With r2SCAN+rVV10, we obtain for C8H32N4O16P4 (P-1) an n-type DOS effective mass of 0.82 mₑ, an effective DOS Nc (T = 300 K) of 1.9e+19 cm^-3, an energy separation to the next conduction band of 0.90 eV, a hole effective mass mp* of 15 mₑ, a hole density-of-states effective mass of 12 mₑ and a NV (300 K) of 9.9e+20 cm^-3.
Calculations on ScTi5Ga6 intermetallic (C2/m, monoclinic) with r²SCAN yield a μ_Sc of 0.32 μB.
With r2SCAN with HSE06 band edges, we obtain for Mg on Ga's site in AgGaSiS4 (I-4) (in the growth that favours it most) (remark: further charges may be stable) a formation energy with the Fermi level at midgap of 0.10 eV.
With r2SCAN+rVV10, we obtain for Ba4SbAsCl2 (P2/m) an electron occupation of the 4s subshell per arsenic atom of 1.8, a centre of gravity of the occupied As 4s states with respect to the top of the valence band of -8.57 eV, an electron occupation of the 4p subshell per arsenic atom of 5.0, a centre of gravity of the occupied As 4p states with respect to the top of the valence band of -0.62 eV, an electron occupation of the 3p subshell per chlorine atom of 5.8 and a centre of gravity of the occupied Cl 3p states with respect to the top of the valence band of -4.85 eV.